Simulation summary

| compound | space group | functional | result |
|---|---|---|---|
| antifluorite Rb2Te | Fm-3m, #225 | DFT (r2SCAN) | volume of the unit cell (Z = 4) 626.8 Å³; volume per atom 52.23 Å³ |
| tin titanium niobium oxide Sn2TiNbO6 | P4/mmm, #123 | DFT-PBE | volume of the unit cell (10 atoms) 129.1 Å³; volume per atom 12.91 Å³ |
| FeSN | Pmn21, #31 | hybrid DFT (HSE06) | unit cell volume (Z = 2) 62.36 Å³ |
| beta-BiB3O6 | - | DFT (r2SCAN) | unit cell volume 415.2 Å³; number of atoms in the cell 40 |
| scandium gallium nitride Sc3GaN4 | Cmmm, #65 | DFT-PBEsol | conventional cell volume 173.0 Å³; number of formula units Z 2 |
| GeSi3 | P-4m2, #115 | DFT-PBEsol | unit cell volume 82.55 Å³; number of formula units Z 1 |
| hafnium molybdenum carbide HfMoC | P31m, #157 | PET-MAD-S 1.6 (machine-learned potential) | volume of the conventional unit cell (9 atoms) 126.7 Å³ |
| Mo3As2P | P-62c | HISS | volume of the conventional unit cell 179.9 Å³; number of formula units Z 2 |
| beryllium vanadium oxide Be2V2O7 | C2/c, #15 | r2SCAN+rVV10 | cell volume V 466.0 Å³; number of formula units Z 4 |
| hafnium tungsten carbide HfW2C2 | C2/m, #12 | SG4 | cell volume (Z = 2) 121.4 Å³; volume per atom 12.14 Å³ |
| GaBNP | Pmc21, #26 | DFT-PBEsol | volume of the conventional unit cell (8 atoms) 93.64 Å³; volume per atom 11.71 Å³ |
| TaSbO5 | P4/nmm, #129 | hybrid DFT (HSE06) | unit cell volume (Z = 2) 195.8 Å³; volume per atom 13.99 Å³ |
| calcium titanium fluoride CaTiF6 | R-3m, #166 | WC | conventional cell volume (hexagonal axes, Z = 3) 288.2 Å³; volume per atom 12.01 Å³ |
| NaCl-type ScBi | - | RPBE | cell volume 225.6 Å³; number of atoms in the cell 8 |
| manganese zinc telluride MnZnTe2 | P-6m2, #187 | DFT-PBE | unit cell volume (Z = 1) 119.9 Å³; volume per atom 29.98 Å³ |
| CuNiO2 | I41/amd | r2SCAN+U | volume of the unit cell (Z = 8) 305.9 Å³; volume per atom 9.560 Å³ |
| Pb2Mg5S4Se3 | R3m, #160 | PET-MAD-S 1.6+D3(BJ) (machine-learned potential) | unit cell volume (hexagonal axes) 1124 Å³; number of formula units Z 3 |
| intermetallic TaMoIr4Co2 | Pm, #6 | hybrid DFT (HSE06) | volume of the unit cell (8 atoms) 108.1 Å³ |
| Li4InH4 | I4/m | DFT-PBEsol | unit cell volume 187.7 Å³; number of formula units Z 2 |
| AgInTeSe | I212121, #24 | MACE-MPA-0 (machine-learned potential) | cell volume (Z = 4) 512.6 Å³ |
| niobium telluride Nb2Te3 | P21/m, #11 | DFT (r2SCAN) | volume of the unit cell 252.5 Å³; number of atoms in the cell 10 |
| gallium vanadium oxide GaVO4 | P2/c, #13 | DFT (r2SCAN) | unit cell volume (12 atoms) 115.4 Å³ |
| Ca2SnSeI4 | Cmcm, #63 | DFT (r2SCAN) | unit cell volume (32 atoms) 1324 Å³ |
| Ba2ScBiPb2O9 | Cmmm, #65 | DFT-PBEsol | unit cell volume (Z = 2) 445.3 Å³ |